Computed values

At the r2SCAN level, TiTc2 [I4/mmm] shows a cell volume (6 atoms) of 87.72 Å³.